Calculated properties

When GaI2 [R3c] is calculated with r²SCAN+rVV10, the energy above hull is 14 meV/atom, the cohesive energy is 2.46 eV/atom, the density is 4.65 g/cm³ and the formation energy with spin-orbit coupling is -0.472 eV/atom. When FeCo4Zn [Cmmm, no. 65] is calculated with r2SCAN meta-GGA (remark: metallic, and in good metals electrons carry most of the heat), the bulk over shear modulus is 2.09, the longitudinal sound speed is 5.80 km/s, the transverse sound speed is 3.13 km/s, the mean sound speed is 3.50 km/s, the Debye temperature is 463 K and the minimum lattice thermal conductivity is 1.3 W/(m K). When NiCo2Se6 [C2/m] is calculated with r²SCAN+rVV10, the quadrupole coupling size (Co) is 33.2 MHz and the highest NQR line (Co) is 7.11 MHz. We ran HSE06 hybrid DFT on RbPdH3 [P63/mmc] and found that its calculated band gap is 0.0 eV. We ran HSE06+D3 on ScSbS3 [P21/m, no. 11] and found that its net magnetic moment is 0.0 μB per atom. When FeB2 [P63/mmc, no. 194] is calculated with HSE06 hybrid DFT, the lowest optical phonon at the zone centre (negative if imaginary) is 278.4 cm⁻¹. When BiGa2S4 [P4/nnc, no. 126] is calculated with r²SCAN with spin–orbit coupling, the valence spin splitting is 0.00 meV, the valence spin splitting coefficient α is 0.00 eV Å, the conduction spin splitting is 0.00 meV and the conduction spin splitting coefficient α is 0.00 eV Å. We ran r2SCAN meta-GGA on TiWN2 [Imm2, no. 44] and found that its density is 11.02 g/cm³, its cohesive energy is 6.78 eV/atom and its states at Fermi level is 0.04 per eV per atom.